DFT results

Cr₂IrB₆ in No. 63 by r²SCAN => net magnetic moment per f.u. 0.00 Bohr magnetons